Q: What does r2SCAN shifted to the HSE06 gap give for Ba6CmO8 (Fm-3m, No. 225)?
A: The long-wavelength limit of the optical refractive index n_∞ is 1.99, the electronic contribution to the dielectric constant is 3.98, the refractive index n (λ = 589 nm) is 1.77, the direct absorption edge (α = 1 μm⁻¹) is 1.55 eV, the calculated onset energy in excess of the band gap E_g is 0.14 eV and the direct absorption edge (α = 10 μm⁻¹) is 1.65 eV.